Computed values

formula, symmetry, experiment, theory, result
Na2Si2O5, Pbcn, "refractive index 1.51 (orthorhombic, at 589 nm, higher of two listed indices)", r²SCAN shifted to the HSE06 gap, static refractive index n(0) 1.49; ε∞ 2.22; real part of the complex refractive index at 589 nm 1.50; double refraction at long wavelengths 0.008; optical anisotropy Δn (589 nm) 0.008; Vd 73
BaCoRhO6, No. 1, -, r²SCAN+U shifted to the HSE06 gap, static refractive index n(0) 2.83; ε∞ 8.03; real part of the complex refractive index at 589 nm 3.08; double refraction at long wavelengths 0.530; optical anisotropy Δn (589 nm) 0.948; direct optical absorption onset E_onset at 1 μm⁻¹ 1.49 eV